{"formula": "YRhPdIn", "sg": "No. 216", "xc": "r2SCAN", "C11 [GPa]": 131, "C12 [GPa]": 124, "C44 [GPa]": 48.5}
{"formula": "Y3Sb", "sg": "No. 86", "xc": "r2SCAN+rVV10", "number of interstitial electrons per formula unit": 0.03}
{"formula": "MgWFe4", "sg": "No. 216", "xc": "r2SCAN", "interband part of Im ε(ω) at a photon energy of 0.5 eV": 61, "interband part of Im ε(ω) at a photon energy of 0.75 eV": 55, "interband part of Im ε(ω) at a photon energy of 1 eV": 47, "interband part of Im ε(ω) at a photon energy of 1.25 eV": 36, "interband part of Im ε(ω) at a photon energy of 1.5 eV": 38, "interband part of Im ε(ω) at a photon energy of 2 eV": 26}
{"formula": "AgInSnSe4", "sg": "No. 74", "xc": "r2SCAN+rVV10", "DOS-weighted average of E − E_VBM over occupied Sn 5s states [eV]": -7.60, "Sn 5p orbital occupancy per atom": 2.0, "Se 4p orbital occupancy per atom": 4.6, "DOS-weighted average of E − E_VBM over occupied Se 4p states [eV]": -2.39}
{"formula": "(021) Hf2ZrN surface", "sg": "No. 65", "xc": "r2SCAN", "work function φ [eV]": 3.32}
{"formula": "BaYbCo4O7", "sg": "Cc", "xc": "r2SCAN+U", "average net Bader charge per Ba atom [e]": 1.59, "average net Bader charge per Yb atom [e]": 2.15, "average net Bader charge per Co atom [e]": 1.36, "average net Bader charge per O atom [e]": -1.31}
{"formula": "SrMgAg4Sn2", "sg": "R-3m", "xc": "r2SCAN", "calculated band gap Eg [eV]": 0.00}
{"formula": "MgZr2Cu6", "sg": "No. 191", "xc": "r2SCAN", "main component Vzz of the EFG tensor at Mg [×10²¹ V/m²]": -0.48, "asymmetry parameter η of the Mg EFG tensor": 0.00, "abs(CQ) for Mg [MHz]": 2.29, "maximum magnesium nuclear quadrupole resonance (NQR) frequency [MHz]": 0.687, "main component Vzz of the EFG tensor at Zr [×10²¹ V/m²]": 6.63, "asymmetry parameter η of the Zr EFG tensor": 0.00}